| crystal | symmetry | functional | result |
|---|---|---|---|
| Mo2Ge | P-31m | TM | cell volume V 164.2 Å³; number of formula units Z 3; volume per atom 18.24 Å³ |
| hcp Mg | - | PBE+D3 | cell volume V 44.06 Å³; number of atoms in the cell 2 |
| Pb2HfZrO6 | I4mm | r²SCAN | cell volume V 287.6 Å³; number of atoms in the cell 20 |
| BaNi2Sn2 | I4/mmm | r²SCAN | cell volume V 234.0 Å³; number of formula units Z 2 |